We ran LAK on rock-salt VO (Fm-3m) (remark: not the ground state; doubtful) and found that its unit cell volume is 74.83 Å³ and its number of atoms in the cell is 8.